DFT results

When amorphous Zr36Ta30Ge22Te12 oxide is calculated with r2SCAN+rVV10 (remark: a learned potential made the glass), the harmonic phonon specific heat at 100 K is 0.160 J/g·K, the harmonic phonon specific heat at 150 K is 0.239 J/g·K, the harmonic phonon specific heat at 200 K is 0.299 J/g·K, the harmonic phonon specific heat at 250 K is 0.345 J/g·K, the harmonic phonon specific heat at 300 K is 0.380 J/g·K and the harmonic phonon specific heat at 400 K is 0.425 J/g·K.
We ran r²SCAN on Sr4Rh (Cmce) and found that its temperature coefficient of resistance (TCR) at 300 K is 0.34 % per K, its ρ(77 K) is 4.8 micro-ohm cm, its 8 nm wire resistivity at 300 K along the best of three axes is 52 micro-ohm cm, its 300 K current-weighted mean free path of conduction electrons is 15 nm, its τ_Drude (300 K) is 34 fs and its Wiedemann–Franz electronic thermal conductivity at 300 K is 34 W m⁻¹ K⁻¹.